formula & symmetry & theory & harmonic heat capacity at 298 K by r2SCAN [J/(mol K)] \\
\hline
wurtzite-derived Zn$_{2}$PN$_{3}$ & - & r2SCAN, harmonic, at constant volume & 99.0 \\
LiMoO2 & P-1 & r2SCAN, harmonic, at constant volume & 73.6 \\
spinel Co$_{2}$ZnS$_{4}$ & - & r2SCAN, harmonic, at constant volume & 149.1 \\
niobium oxyphosphate (NbO(PO4)) & Imm2, #44 & r2SCAN, harmonic, at constant volume & 114.1 \\